Simulation summary

Crystal, Space group, Method, Total magnetic moment [μB/formula unit]
BaPbF4, "P4/nmm, tetragonal", rev-vdW-DF2, 0.00